DFT results

Task: estimate the r2SCAN result for TiRh$_{2}$Zn (P4/mmm).
Answer: K$_{0}$ 205 GPa

Q: What does SevenNet-0+D3(BJ) (machine-learned potential) give for As$_{2}$OSe$_{2}$ (P2$_{1}$)?
A: The K$_{0}$ is 25 GPa.

Q: What does r2SCAN give for Mg$_{4}$GeSi (P4/mmm)?
A: The K$_{0}$ is 57 GPa.

Task: estimate the BEEF-vdW result for LiYbSe$_{2}$ (R-3m).
Answer: K$_{0}$ 45 GPa

Q: What does r2SCAN give for ScO$_{2}$ (C2/m)?
A: The K$_{0}$ is 191 GPa.

Q: What does MACE-MPA-0 (machine-learned potential) give for Y$_{5}$SiSe$_{4}$ (I4/m)?
A: The K$_{0}$ is 71 GPa.

Q: What does r2SCAN give for KBi$_{5}$Nb$_{4}$O$_{18}$ (Cm)?
A: The K$_{0}$ is 60 GPa.

Task: estimate the r2SCAN+rVV10 result for Y$_{2}$ScTe$_{4}$ (C2/m).
Answer: K$_{0}$ 44 GPa

Q: What does HSE06 give for Cu$_{2}$MnSiS$_{4}$ (I-42m)?
A: The K$_{0}$ is 75 GPa.

Task: estimate the r2SCAN result for Zr$_{8}$Nb$_{7}$PdC$_{16}$ (P-1).
Answer: K$_{0}$ 262 GPa

Q: What does r2SCAN give for Li$_{5}$PS (P6$_{3}$/mmc)?
A: The K$_{0}$ is 41 GPa.

Task: estimate the r2SCAN result for SrCa2O3 (P-3m1).
Answer: K$_{0}$ 108 GPa